DFT results

When SrAu2Al2(116) (space group I4/mmm, #139) is calculated with DFT (r2SCAN), the specific surface energy is 1.0 J/m².
When BeV2O6(2-1-11) (space group P3212, #153) is calculated with DFT (r2SCAN), the specific surface energy is 0.7 J/m².
When Mn2CrAl(110) (space group Fm-3m, #225) is calculated with DFT (r2SCAN), the specific surface energy is 1.6 J/m².
We ran DFT (r2SCAN) on Co2MnSi(221) (space group Cmcm, #63) and found that its specific surface energy is 2.4 J/m².
We ran DFT (r2SCAN) on RuRh3(111) (space group Pm-3m, #221) (8.7 Å film) and found that its specific surface energy is 2.4 J/m².
When Ag2HgGeSeS3(120) (space group Pmn21, #31) is calculated with DFT (r2SCAN) (remark: perhaps lowered by a distortion), the specific surface energy is 0.2 J/m².
We ran DFT-PBEsol on Co6Ir4Zn2Ga7Al(111) (space group C2/m, #12) and found that its specific surface energy is 2.2 J/m².
When YPdBi2(100) (space group P4/nmm, #129) (9.2 Å film) is calculated with DFT-PBEsol, the specific surface energy is 0.9 J/m².